Calculated properties

2H-WSe2 [P63/mmc], W vacancy | the study of a defect in HSE06 (with r2SCAN+rVV10's lattice and size correction) | acceptor transition level of the defect above the valence band maximum (HSE06) 0.52 eV | HSE06-calculated depth ΔE of the deepest defect level from the closer of E_c and E_v 0.52 eV